1. CaSnTeO6 [#149]: r2SCAN (remark: signs depend on the cell's orientation) second-harmonic coefficient (d22) 0.49 pm/V
2. Bi2NiGaO6 [#146]: r2SCAN+U electron density of states mass 5.5 m_e, effective density of conduction states at 300 K 3.2e+20 per cm³, distance to the next conduction band of its spin 3.07 eV, hole mass 4.8 m_e, hole density of states mass 10 m_e, effective density of valence states at 300 K 8.3e+20 per cm³
3. wurtzite InAs, -1.5% biaxial strain in the (0001) plane: r2SCAN lattice constant a 4.247 Å, lattice constant c 7.140 Å, density 5.651 g/cm³, mean distance to the nearest neighbour 2.620 Å, shortest distance from In to its first shell of neighbours 2.620 Å, longest distance from In to its first shell of neighbours 2.646 Å [experiment: unstrained InAs (wurtzite, P63mc): a = 4.274 Å; unstrained InAs (zincblende, F-43m): density 5.7 g/cm³ (298 K)]
4. CoGeOSe [#29]: r2SCAN computed band gap 0.89 eV
5. Tl2ZrBr5F [#107]: r2SCAN+rVV10 hole mass (in the ab plane) 1.2 m_e, hole mass (along c) 0.81 m_e
6. Ca2PdAg3 [#8]: r2SCAN permittivity at 633 nm (ε1) -11, permittivity at 633 nm (ε2) 14
7. Al [#223]: HSE06 computed band gap 0.00 eV [experiment: Al (phase not stated): band gap 0 eV (a metal, no gap)]
8. TiCoSi [#189], -3% biaxial strain in the (10-10) plane: r2SCAN volume 12.3 Å³/atom
9. K2SiH6 [#225]: BLYP computed band gap 2.22 eV
10. Cs2MnSn3O8 [#160]: r2SCAN+U largest spin moment within a sphere 4.20 μB
11. distorted antiperovskite Ca3AsN: r2SCAN distance to the next valence band 0.00 eV
12. CdZnS2 [Pmc21], Li on Zn's site, in the growth that favours it most: r2SCAN with HSE06 band edges formation energy with Fermi level in mid gap 0.11 eV
13. rock-salt TaC [Fm-3m], (100) surface: RPBE (remark: on (100), O next to Ta, H to C and Ta) barrier to splitting gaseous H2O in RPBE 0.36 eV, barrier to splitting adsorbed H2O in RPBE 0.63 eV, transition-state energy for splitting H2O in RPBE 0.36 eV
14. Ta2Cr3Cu [#194]: r2SCAN nearest neighbours (Cr–Cr) 2.32 Å, nearest neighbours (Cr–Cu) 2.51 Å, nearest neighbours (Ta–Cu) 2.81 Å
15. Sn3IrS8 [#12], at 300 K: r2SCAN+rVV10 (remark: metallic, and in good metals electrons carry most of the heat; the lattice part leaves out scattering by electrons, so may be too high) lattice thermal conductivity (a) 13 W/(m K), lattice thermal conductivity (b) 13 W/(m K), lattice thermal conductivity (c) 8.2 W/(m K)
16. Fr2PdF4 [#123]: r2SCAN lattice constant a 6.664 Å, lattice constant c 4.128 Å
17. Cs2RbFe(CN)6 [#14]: r2SCAN quadrupole coupling size (Rb) 5.58 MHz, highest NQR line (Rb) 3.14 MHz, field gradient Vzz (Fe) 12.0 ×10²¹ V/m², field gradient's asymmetry (Fe) 0.23
18. Ba5Cd2As4O2 [C2/m]: r2SCAN+rVV10 mean Bader charge (Ba) 1.38 e, mean Bader charge (Cd) 0.36 e, mean Bader charge (As) -1.17 e, mean Bader charge (O) -1.46 e
19. Fm-3m YSb(100)/Immm RbO(001) interface: r2SCAN+rVV10 (remark: this method failed a lab check: work of separation) work of separation 0.355 J/m²
20. RbCdCl3 [P63/mmc]: HSE06 computed band gap 4.92 eV
21. C6H14ClNO [#4]: r2SCAN+rVV10 field gradient Vzz (O) -18.8 ×10²¹ V/m², field gradient's asymmetry (O) 0.92, quadrupole coupling size (O) 11.6 MHz, highest NQR line (O) 3.12 MHz, field gradient Vzz (N) -2.39 ×10²¹ V/m², field gradient's asymmetry (N) 0.93
22. Au2CuIn [#139]: PET-OMAD-S (machine-learned potential) formation energy -0.08 eV/atom
23. LaPtSi [#109], -1.5% biaxial strain in the (001) plane, other dimensions held: SCAN+rVV10 density of states within about 0.2 eV of the Fermi level 0.616 states/eV per atom, energy relative to the unstrained cell 8.359 meV/atom, mean in-plane stress, positive in tension -4.131 GPa
24. Ni2Te3 [R-3c]: r2SCAN interband ε2 (0.5 eV) 91, interband ε2 (0.75 eV) 45, interband ε2 (1 eV) 31, interband ε2 (1.25 eV) 29, interband ε2 (1.5 eV) 25, interband ε2 (2 eV) 19